cubic MgZrCu₄ (#216) was studied in WC, where its unit-cell volume equals 341.4 Å³ and its number of formula units Z equals 4.
413 MAX phase Ti₄AlN₃ was studied in PET-MAD-S 1.6 (machine-learned potential), where its unit-cell volume equals 180.7 Å³ and its number of atoms in the cell equals 16.
tetragonal tungsten triselenide (#129) was studied in rev-vdW-DF2, where its unit-cell volume equals 272.9 Å³ and its number of formula units Z equals 2.
Within DFT-PBE, monoclinic BAl₃N₄ (#8) is found to have a unit-cell volume (32 atoms) of 301.9 Å³.
Within DFT-PBEsol, orthorhombic Ni₄GeSi (#26) is found to have a unit-cell volume of 132.6 Å³ and a number of formula units Z of 2.
Within DFT-r2SCAN, tetragonal Sr₂Pb₃ (#127) is found to have a unit-cell volume of 349.2 Å³, a number of atoms in the cell of 10 and a volume per atom of 34.92 Å³.
rhombohedral Ag₇MgF₁₂ (#148) was studied in DFT-r2SCAN, where its unit-cell volume (hexagonal axes) equals 1220 Å³ and its number of formula units Z equals 3.
Sr2Te3 (P-1) was studied in r²SCAN+D3(BJ), where its unit-cell volume (5 atoms) equals 186.0 Å³ and its volume per atom equals 37.21 Å³.
cubic LiAg₃ZrSe₄ (#215) was studied in TM, where its unit-cell volume equals 227.0 Å³ and its number of atoms in the cell equals 9.
trigonal Sn₃Si₃C₄Ge₂ (#156) was studied in DFT (LDA), where its unit-cell volume equals 191.9 Å³ and its number of formula units Z equals 1.
Within DFT-PBE, hexagonal close-packed rhodium is found to have a unit-cell volume (2 atoms) of 28.18 Å³.
monoclinic TiMoGe₂Si₂ (#5) was studied in DFT-r2SCAN, where its unit-cell volume (Z = 2) equals 175.4 Å³.